Calculated properties

Co1 Ir1 Rh2 Ti2 [P2/c] was studied in r²SCAN, where its unit cell volume equals 329.9 Å³, its number of atoms in the cell equals 24 and its volume per atom equals 13.75 Å³. Within PBEsol, Ni1 Zn7 [Fm-3m] is found to have a unit-cell volume (Z = 4) of 419.3 Å³.